Calculated properties

At the DFT (r2SCAN) level, AlHf2N MAX phase in P6_3/mmc, No. 194 shows a magnetic moment of 0.00 μB/formula unit.
At the r2SCANh level, AlNa3As2 in Ibam, No. 72 shows a total magnetic moment of 0.00 μB/formula unit.
According to r2SCANh, Na4MgIn2GeSe2S6 in P2/m has a net moment m per formula unit of 0.00 Bohr magnetons.
At the DFT (r2SCAN) level, Ag2SrGeS4 in I222 shows a total magnetic moment of 0.00 μB/formula unit.
At the r2SCAN+U level, LiY7Ni7SiF40 in P1 (remark: the magnetic order is undecided) shows a magnetic moment of 2.00 μB/formula unit.
According to r2SCAN+U, NaGaCr2O4 in P3m1 (remark: the magnetic order is undecided) has a magnetic moment of 0.01 μB/formula unit.
At the DFT (r2SCAN) level, Ni3TiSi2 in P-6m2, No. 187 (remark: another spin order may be lower) shows a net magnetisation of 0.67 μB per formula unit.
According to r2SCAN+rVV10, SnCaCs3Cl7 in I4mm, No. 107 has a total magnetic moment of 0.00 μB/formula unit.
At the DFT (r2SCAN) level, SrAc2ThO6 in P-3m1 shows a magnetic moment of 0.00 μB per formula unit.
According to r2SCAN+rVV10, Tl5In3Se8 in P-42m has a net magnetic moment of 0.00 μB per formula unit.
At the DFT (r2SCAN) level, Heusler GaTaRu2 shows a net moment m per formula unit of 0.00 Bohr magnetons.
According to DFT (r2SCAN), NaCa2Ge3O8(OH) in P-1 has a magnetic moment of 0.00 μB per formula unit.